Simulation summary

| formula | symmetry | functional | remark | result |
|---|---|---|---|---|
| YIn3Se6 (yttrium indium selenide) | R3 | DFT (r2SCAN) | - | cell volume V (hexagonal axes, Z = 3) 799.5 Å³ |
| SrNi2S3 | P41212 | DFT (r2SCAN) | - | unit-cell volume (24 atoms) 481.9 Å³ |
| TiWO5 | Pm | PET-OMat-S (machine-learned potential) | - | unit cell volume (7 atoms) 94.11 Å³ |
| MgAu2ZnGa intermetallic | P3m1 | hybrid DFT (HSE06) | - | unit-cell volume (Z = 1) 92.55 Å³ |
| Ta2NbSi6 (tantalum niobium silicide) | C222 | MACE-MPA-0 (machine-learned potential) | - | volume of the conventional unit cell 261.4 Å³; number of formula units Z 2 |
| MgSnSe2 | Pmn21 | PET-OMat-S (machine-learned potential) | doubtful: the cell's symmetry or starting geometry may have kept it from a lower structure | unit-cell volume (Z = 2) 243.9 Å³ |
| Ir3PtAl4 intermetallic | P4/mmm | PET-MAD-S 1.6 (machine-learned potential) | - | volume of the conventional unit cell (8 atoms) 110.2 Å³; volume per atom 13.77 Å³ |
| NaLiTaNbS6 | R3 | DFT-PBE | - | volume of the conventional unit cell (hexagonal axes, 30 atoms) 624.8 Å³ |
| LaBiO2Se | P21/m | DFT (LDA) | - | unit cell volume (Z = 2) 201.9 Å³ |
| Ti5W4Ir intermetallic | P4/mmm | PET-OMAD-S (machine-learned potential) | - | volume of the unit cell (10 atoms) 152.7 Å³ |
| CrRu2MgZn | Pmmn | hybrid DFT (HSE06) | - | unit cell volume 280.6 Å³; number of formula units Z 4; volume per atom 14.03 Å³ |
| Ba2AcNpN4 | P2/m | DFT (r2SCAN) | - | unit cell volume 156.2 Å³; number of formula units Z 1 |